Calculations on Zr8Mo4O15(O2)(PO4)8 (space group P1) with hybrid DFT (HSE06) yield a unit-cell volume of 1130 Å³, a number of formula units Z of 1 and a volume per atom of 16.37 Å³.

Calculations on VMoC2 (space group P4/mmm) with MACE-MPA-0 (machine-learned potential) yield a unit-cell volume of 39.09 Å³ and a number of formula units Z of 1.

With DFT (r2SCAN), we obtain for NaPt4Sb2 (space group R-3m) a unit-cell volume (hexagonal axes) of 419.6 Å³ and a number of atoms in the cell of 21.

Calculations on ZrTaCN (space group P4/mmm) with DFT-PBEsol yield a unit-cell volume of 45.79 Å³ and a number of atoms in the cell of 4.

With DFT (r2SCAN), we obtain for PmPd2Cu3 (space group Imm2) a unit-cell volume of 192.5 Å³ and a number of formula units Z of 2.

Calculations on HgY3N (space group Pm-3m, cubic) with DFT (r2SCAN) yield a unit-cell volume (5 atoms) of 109.8 Å³ and a volume per atom of 21.96 Å³.

With r2SCAN+rVV10, we obtain for GaNaSeS (space group Ima2, orthorhombic) a unit-cell volume of 339.4 Å³, a number of formula units Z of 4 and a volume per atom of 21.21 Å³.

With DFT (r2SCAN), we obtain for Au2Ta (space group Cmmm, orthorhombic) a unit-cell volume (Z = 4) of 211.3 Å³.

With DFT (r2SCAN), we obtain for Os2Mn3Si3 (space group P6_3/mcm, hexagonal) a unit-cell volume (16 atoms) of 221.1 Å³ and a volume per atom of 13.82 Å³.

With DFT-PBEsol, we obtain for Sn2CGe (space group P-4m2, tetragonal) a unit-cell volume (Z = 2) of 172.0 Å³.

With DFT-PBE, we obtain for CsAuO2 (space group Pnma) a unit-cell volume (Z = 4) of 424.3 Å³ and a volume per atom of 26.52 Å³.

Calculations on Cu3Pt (space group Pm-3m, cubic) with PET-OMAD-S (machine-learned potential) yield a unit-cell volume of 49.28 Å³, a number of formula units Z of 1 and a volume per atom of 12.32 Å³.